Calculated properties

| Crystal | Space group | Theory | Result |
|---|---|---|---|
| MgAgZn | P-6m2 | DFT-HSE06 | volume of the unit cell (3 atoms) 53.69 Å³ |
| CaZnMn₂O₄ | Cmmm | PBE+U | cell volume V (16 atoms) 187.0 Å³ |